Simulation summary

[r2SCAN+rVV10] C₁₆H₃₀CrO₄P₂ [P-1, triclinic]: volume of the unit cell (Z = 1) = 469.6 Å³
[DFT-HSE06] Ba₂IrAl [R3m, rhombohedral]: volume of the unit cell (hexagonal axes, 12 atoms) = 447.8 Å³
[DFT-r2SCAN] BeCN2 [Cmc21]: volume of the unit cell (Z = 4) = 121.0 Å³, volume per atom = 7.560 Å³
[AM05] CsLiCdTeSe [C222₁, orthorhombic]: volume of the unit cell = 628.5 Å³, number of atoms in the cell = 20
[optB86b-vdW] CHAsO [Pmn2₁, orthorhombic]: volume of the unit cell (Z = 2) = 84.48 Å³
[DFT-r2SCAN] Hf3Zr6Ti3Fe2Se4 [P31m]: volume of the unit cell = 330.2 Å³, number of atoms in the cell = 18
[DFT-PBEsol] Zn3HfSnO7 [I4mm]: volume of the unit cell = 304.6 Å³, number of atoms in the cell = 24, volume per atom = 12.69 Å³
[DFT-r2SCAN] CaNi₄Zn [Cmmm, orthorhombic]: volume of the unit cell = 166.3 Å³, number of formula units Z = 2